F-43m CdS(110) covered by P4mm BaTiO3(100) by r2SCAN+rVV10 with HSE06 band edges -> barrier height for holes going from BaTiO3 to CdS -1.43 eV, barrier height for electrons going from CdS to BaTiO3 -0.259 eV
BiSnAu3 [P21/c, no. 14] by r2SCAN meta-GGA -> total DOS at the Fermi energy calculated with SOC 0.37 per eV per atom